Calculated properties

We ran r2SCAN on orthorhombic Mn8Si in Cmcm and found that its density is 6.71 g/cm³, its energy above competing phases is 41 meV/atom, its cohesive energy is 3.47 eV/atom and its states at Fermi level is 0.52 per eV per atom.
When tetragonal AgCuHgGeTe4 in I-4 is calculated with r2SCAN, the density is 6.51 g/cm³, the energy above competing phases is -1 meV/atom and the states at Fermi level is 0.00 per eV per atom.
When amorphous Fe56Co20B16Si8 is calculated with r2SCAN (remark: a learned potential made the glass), the density is 7.33 g/cm³.
Measurements on unstrained InF3 (hexagonal, R-3c) find a density of 4.39 g/cm³ (298 K). We ran PBEsol on rhombohedral indium fluoride (InF3) in R-3c (+1.5% isotropic strain within the (0001) plane) and found that its density is 4.656 g/cm³, its mean distance to the nearest neighbour is 2.084 Å, its shortest distance from In to its first shell of neighbours is 2.084 Å, its longest distance from In to its first shell of neighbours is 2.084 Å and its strain normal to the (0001) plane is -0.973 %.